How well do first-principles methods describe ErCl3 (C2/m)?

Formation energy
- expt.: -995 kJ/mol, or -2.58 eV/atom (formation enthalpy, monoclinic AlCl3 type, 298 K, calorimetry)
- expt.: -998.7 kJ/mol, or -2.588 eV/atom (formation enthalpy, 298 K)
- expt.: -229.1 kcal/mol, or -2.484 eV/atom (formation enthalpy, 298 K)
- expt.: -970 kJ/mol, or -2.51 eV/atom (formation enthalpy, 298 K)
- calculated, MACE-MPA-0 (a learned potential that was trained on PBE), at its own relaxed structure and not DFT's: -2.299 eV/atom
- calculated, vdW-DF2: -2.582 eV/atom
- calculated, LDA: -2.486 eV/atom
- calculated, RPA, on the r2SCAN+rVV10 structure: -2.58 eV/atom
- calculated, PBE: -2.345 eV/atom
- calculated, vdW-DF3-opt2: -2.482 eV/atom
- calculated, RPBE: -2.298 eV/atom
- calculated, PET-OMat (a learned potential that was trained on PBE), at its own relaxed structure and not DFT's: -2.29 eV/atom
- calculated, vdW-DF-cx: -2.449 eV/atom
- calculated, LAK: -2.689 eV/atom
- calculated, SCAN: -2.61 eV/atom
- calculated, optB88-vdW: -2.547 eV/atom
- calculated, r2SCAN: -2.623 eV/atom
- calculated, PBEsol: -2.354 eV/atom

Density
- expt.: 3.77 g/cm³
- calculated, r2SCAN+rVV10: 3.92 g/cm³
- calculated, optB86b-vdW: 3.91 g/cm³
- calculated, vdW-DF3-opt2: 3.95 g/cm³
- calculated, r2SCAN: 3.66 g/cm³